Calculated properties

r2SCAN+rVV10 shifted to the HSE06 gap gives Cs3PmTm2Te6 [C2/m] (remark: 4f levels left out) a computed onset above band gap of 0.89 eV, an onset of direct absorption at 10 per μm of 2.89 eV, a direct absorption at 589 nm of 0.00 per μm and an efficiency of an ideal solar cell 0.5 μm thick by direct absorption of 5.0 %.
r2SCAN+rVV10 shifted to the HSE06 gap predicts that Na2NbI6 [R-3] has a computed onset above band gap of 0.14 eV, a direct absorption at 589 nm of 1.4 per μm and an efficiency of an ideal solar cell 0.5 μm thick by direct absorption of 25.2 %.
r2SCAN+rVV10 shifted to the HSE06 gap predicts that cerium indium selenide (CeInSe2) [#166] has a computed onset above band gap of 0.27 eV, an onset of direct absorption at 10 per μm of 2.95 eV, a direct absorption at 589 nm of 1.2 per μm and an efficiency of an ideal solar cell 0.5 μm thick by direct absorption of 18.2 %.
r2SCAN shifted to the HSE06 gap + spin-orbit coupling gives BiIBr4 [C2/c] a computed onset above band gap of 0.28 eV, an onset of direct absorption at 10 per μm of 2.91 eV, a direct absorption at 589 nm of 0.00 per μm and an efficiency of an ideal solar cell 0.5 μm thick by direct absorption of 13.9 %.
r2SCAN shifted to the HSE06 gap gives magnesium manganese sulfide (MgMn2S4) [#74] a computed onset above band gap of 0.42 eV, an onset of direct absorption at 10 per μm of 1.58 eV, a direct absorption at 589 nm of 8.2 per μm and an efficiency of an ideal solar cell 0.5 μm thick by direct absorption of 16.8 %.
r2SCAN shifted to the HSE06 gap predicts that gadolinium bismuth oxide (Gd3BiO3) [#12] has a computed onset above band gap of 0.14 eV, a direct absorption at 589 nm of 11 per μm and an efficiency of an ideal solar cell 0.5 μm thick by direct absorption of 25.0 %.
r2SCAN+rVV10 shifted to the HSE06 gap predicts that Cs2SiP2 [#72] has a computed onset above band gap of 0.36 eV, an onset of direct absorption at 10 per μm of 2.95 eV, a direct absorption at 589 nm of 0.00 per μm and an efficiency of an ideal solar cell 0.5 μm thick by direct absorption of 11.4 %.
r2SCAN+rVV10 shifted to the HSE06 gap predicts that AgSH [#39] has a computed onset above band gap of 0.40 eV, an onset of direct absorption at 10 per μm of 3.34 eV, a direct absorption at 589 nm of 0.00 per μm and an efficiency of an ideal solar cell 0.5 μm thick by direct absorption of 5.9 %.
r2SCAN+rVV10 shifted to the HSE06 gap gives FeIn2Te4 [I-42m] a computed onset above band gap of 0.17 eV, an onset of direct absorption at 10 per μm of 2.12 eV, a direct absorption at 589 nm of 8.3 per μm and an efficiency of an ideal solar cell 0.5 μm thick by direct absorption of 26.9 %.
r2SCAN+U shifted to the HSE06 gap gives cesium nickel chromium oxide (CsNiCr2O8) [#2] a computed onset above band gap of 0.08 eV, an onset of direct absorption at 10 per μm of 2.39 eV, a direct absorption at 589 nm of 2.0 per μm and an efficiency of an ideal solar cell 0.5 μm thick by direct absorption of 19.6 %.
r2SCAN+rVV10 shifted to the HSE06 gap gives thallium copper cadmium bromide (Tl2CuCdBr6) [#87] a computed onset above band gap of 0.05 eV, an onset of direct absorption at 10 per μm of 1.85 eV, a direct absorption at 589 nm of 11 per μm and an efficiency of an ideal solar cell 0.5 μm thick by direct absorption of 26.4 %.
r2SCAN shifted to the HSE06 gap gives Ti2ON2 [#1] a computed onset above band gap of 0.56 eV, an onset of direct absorption at 10 per μm of 3.03 eV, a direct absorption at 589 nm of 0.0099 per μm and an efficiency of an ideal solar cell 0.5 μm thick by direct absorption of 10.5 %.
r2SCAN+rVV10 shifted to the HSE06 gap gives cesium cerium protactinium selenide (Cs2Ce2PaSe6) [#12] a computed onset above band gap of 0.02 eV, an onset of direct absorption at 10 per μm of 4.18 eV, a direct absorption at 589 nm of 0.00 per μm and an efficiency of an ideal solar cell 0.5 μm thick by direct absorption of 15.6 %.
r2SCAN shifted to the HSE06 gap gives AgCd2(BO3)2 [#2] a computed onset above band gap of 0.14 eV, an onset of direct absorption at 10 per μm of 2.09 eV and an efficiency of an ideal solar cell 0.5 μm thick by direct absorption of 11.4 %.
r2SCAN shifted to the HSE06 gap predicts that copper gallium zirconium selenide (CuGaZrSe3) [#63] has a computed onset above band gap of 0.11 eV, an onset of direct absorption at 10 per μm of 2.03 eV, a direct absorption at 589 nm of 11 per μm and an efficiency of an ideal solar cell 0.5 μm thick by direct absorption of 27.5 %.
r2SCAN+U shifted to the HSE06 gap predicts that CaMo3(BO3)4 [#5] has a computed onset above band gap of 0.17 eV, an onset of direct absorption at 10 per μm of 4.43 eV, a direct absorption at 589 nm of 0.76 per μm and an efficiency of an ideal solar cell 0.5 μm thick by direct absorption of 16.3 %.